Ba2SrMg in No. 123; r2SCAN meta-GGA; optical reflectivity R at 450 nm: 45 %; optical reflectivity R at 550 nm: 46 %; optical reflectivity R at 633 nm: 57 %; optical reflectivity R at 650 nm: 59 %
CsTlTiF6 in No. 149; r2SCAN meta-GGA; energy above hull (E_hull): 52 meV per atom; cohesive energy Ec: 4.64 eV per atom; mass density: 4.13 g cm⁻³; ΔEf with SOC: -3.201 eV per atom
CuH8C10O4F6 in No. 2; r2SCAN+rVV10; energy above hull (E_hull): 260 meV per atom; cohesive energy Ec: 4.80 eV per atom; mass density: 2.13 g cm⁻³
tin ditelluride (SnTe2) in No. 205, +3% biaxial strain in the (111) plane; r2SCAN+SOC (remark: doubtful); density of states within about 0.4 eV of the Fermi energy: 0.450 states/eV per atom
RbDyS2 in No. 166; r2SCAN+rVV10 and r2SCAN; Fröhlich α (electrons): 1.96; Eb (electron polaron): 69 meV; electron polaron mass: 0.80 m_e; dimensionless Fröhlich hole–phonon coupling constant: 2.34; polaronic binding energy of a hole: 83 meV; m_pol (holes): 1.3 m_e
PbTaS2 in No. 194; r2SCAN meta-GGA; C11: 168 GPa; C12: 54.5 GPa; C13: 20.0 GPa; C33: 176 GPa; C44: 6.8 GPa
β-sodium bisulphate; r2SCAN meta-GGA; Na root mean square displacement (1D RMSD) at 0 K: 0.070 Å; H root mean square displacement (1D RMSD) at 0 K: 0.132 Å; S root mean square displacement (1D RMSD) at 0 K: 0.048 Å; O root mean square displacement (1D RMSD) at 0 K: 0.069 Å
AgPuTiS4 in No. 74; r2SCAN meta-GGA; total magnetic moment per atom: 0.7 μB/atom